Formula & Space group & Functional & net magnetisation [μB per formula unit] \\
\hline
Fe2Se5 & Cmm2 & DFT-r2SCAN & 0.00 \\